DFT results

compound & space group & case & theory & remark & result \\
\hline
C$_{12}$H$_{11}$N$_3$O$_7$ & #2 & - & r2SCAN+rVV10 & - & energy above hull 479 meV/atom; cohesive energy 4.81 eV/atom; density 1.63 g/cm³ \\
Ca$_3$ZnO (calcium zinc oxide) & #221 & (210) slab & r2SCAN & - & work function 2.9 eV \\
BiCo$_2$O$_6$ (bismuth cobalt oxide) & #162 & - & r2SCAN+U & - & states at Fermi level with spin-orbit coupling 0.57 per eV per atom \\
SnGeSi$_2$O$_8$ & #71 & - & MS2 & - & volume 9 Å³ per atom \\
intermetallic NbRu$_3$Ga$_2$ & #123 & - & r2SCAN & - & interband ε2 (3 eV) 25; interband ε2 (5 eV) 14 \\
RbNa$_6$SbO$_6$ & #166 & - & r2SCAN shifted to the HSE06 gap & - & onset of direct absorption at 1 per μm 4.05 eV; calculated onset above band gap 0.56 eV; onset of direct absorption at 10 per μm 4.63 eV; direct absorption at 589 nm 0.00 per μm; efficiency of an ideal solar cell 0.5 μm thick by direct absorption 0.0 % \\
double perovskite Ba$_2$YBiO$_6$ & - & - & r2SCAN & has imaginary modes; without LO-TO splitting & top optical phonon 719 cm⁻¹ \\
CdMgTiSe4 & I-4 & - & HSE06 & - & calculated smallest direct gap 2.579 eV \\
RbCoAsO$_4$ & #148 & - & r2SCAN+U & - & energy above hull 0.0 meV/atom; density 4.26 g/cm³ \\
intermetallic BaCd$_4$La & #216 & - & PET-OMat-S (machine-learned potential) & - & volume 29 Å³ per atom \\
HfAuAl & F-43m & - & LDA & - & Poisson's ratio (Hill average) 0.302; longitudinal speed of sound in a polycrystal 4.521 km/s; transverse speed of sound in a polycrystal 2.409 km/s; elastic Debye temperature 297.2 K \\
Sn$_2$PTe & #166 & 119Sn nuclear gamma resonance (NGR) spectrum & r2SCAN+rVV10 & - & isomer shift against CaSnO3 or SnO2 (Sn) 2.91 mm/s; quadrupole splitting (Sn) -0.12 mm/s; field gradient Vzz (Sn) 1.48 ×10²¹ V/m²; field gradient's asymmetry (Sn) 0.00 \\
InGaZnO$_4$ (indium gallium zinc oxide) & #10 & Zn-vacancy pair (Zn$_\text{Ga}$–V$_\text{In}$), ordered alloy & r2SCAN & Zn_Ga–v_In(-4) can rearrange into a lower defect; Zn_Ga–v_In(-4) may not be converged; Zn_Ga–v_In can rearrange into a lower defect & transition level above valence band (-3/-4) 1.18 eV \\
intermetallic YZr$_5$In$_6$(001) slab & #71 & slab thickness = 20.0 Å & r2SCAN+D3(BJ)-ATM & - & density of states within about 0.2 eV of the Fermi level 0.770 states/eV per atom \\
Cs2SnS3 & C2/m & at 300 K & r2SCAN+rVV10 & - & lattice thermal conductivity 0.50 W/(m K); isotopically pure lattice thermal conductivity 0.51 W/(m K); lattice thermal conductivity in 100 nm grains 0.46 W/(m K); lattice thermal diffusivity 0.46 mm²/s; isochoric heat capacity 1.09 MJ/(m³ K); heat capacity weighted anharmonic linewidth percent of frequency 7.1 \\
Ag$_2$AlGaO$_4$ (silver aluminum gallium oxide) & #10 & in the Ag$_2$ScAlO$_4$ lattice & LDA (VWN) & - & calculated band gap 0.9 eV \\
LiCdSBr & P3m1 & - & PET-OMat-S (machine-learned potential) & - & bulk modulus 32 GPa \\
Mn$_2$O(PO$_4$) & #15 & - & r2SCAN+U & - & largest spin moment within a sphere 4.22 μB; best other order less best altermagnet -0.2 meV per magnetic atom \\
Ga$_2$Al$_2$P$_3$Sb & #8 & - & HSE06 & - & calculated band gap 1.4 eV \\
HfZrSe$_3$Te & #156 & uniaxial strain ∥ [1$\bar{1}$00]: -2.25% & rVV10 & without LO-TO splitting & top optical phonon 241 cm⁻¹ \\
cubic TiN(100)/B1 NaH(100) interface & - & - & r2SCAN+rVV10 & - & shortest distance across 2.14 Å; interface dipole 1.48 eV \\
LaCoC$_2$ (lanthanum cobalt carbide) & #38 & - & r2SCAN & - & calculated band gap 0.0 eV \\
Ba$_2$ZrPdO$_6$ (barium zirconium palladium oxide) & #225 & - & PBEsol & doubtful & mean electronic relative permittivity 7.038; long-wavelength refractive index (mean over directions) 2.653 \\
1T-PdSe$_2$ & #164 & uniaxial strain ∥ [0001]: +2.4% & PBEsol & - & density of states within about 0.2 eV of the Fermi level 0.412 states/eV per atom; mean Fermi velocity 5.709 10⁵ m/s; energy relative to the unstrained cell 1.854 meV/atom; uniaxial stress, positive in tension 1.323 GPa \\
non-crystalline Zn$_{22.9}$Ga$_{10.5}$Al$_{7.5}$Zr$_{3.1}$O$_{56}$ & - & - & r2SCAN+rVV10 & a learned potential made the glass; this method failed its lab check; its conductivities tend to be low & Allen-Feldman thermal conductivity at 300 K 0.808 W/(m K); thermal diffusivity at 300 K 0.313 mm²/s \\
Ti$_8$Ga$_2$C$_3$N$_3$ & #164 & - & r2SCAN & - & width of hyperbolic range 0.00 eV; mean interband ε2 from 800 to 2500 nm 36 \\
intermetallic FeNi$_6$Ag & #123 & - & r2SCAN & - & plasma frequency 6.14 eV; rms Fermi velocity 4.67 ×10⁵ m/s; resistivity times mean free path 8.21 ×10⁻¹⁶ Ω m²; lowest plasma frequency 5.96 eV; highest plasma frequency 6.23 eV; resistivity times mean free path along best axis 7.70 ×10⁻¹⁶ Ω m² \\
C$_6$H$_4$CuN$_6$O$_4$ & #12 & - & r2SCAN+rVV10 & - & bulk modulus 22 GPa \\
Hf4FeCu3 & P4/mmm & - & r2SCAN & - & net moment 0.2 μB per atom \\
Bi$_2$Mg$_4$O$_9$ (bismuth magnesium oxide) & #165 & Gd atom occupying a Bi lattice site & r2SCAN with HSE06 band edges & further charges may be stable & emission width at 300 K (hole capture at charge -1) 0.38 eV \\
Y$_6$BiSb$_2$Te$_3$ & #12 & - & r2SCAN+rVV10 & - & interband ε2 (0.5 eV) 7.1; interband ε2 (0.75 eV) 2.2; interband ε2 (1 eV) 1.1; interband ε2 (1.25 eV) 0.78; interband ε2 (1.5 eV) 2.3; interband ε2 (2 eV) 4.8 \\
intermetallic MgTi$_5$Mn$_4$ & #123 & - & r2SCAN & - & interband ε2 (3 eV) 22; interband ε2 (5 eV) 9.1 \\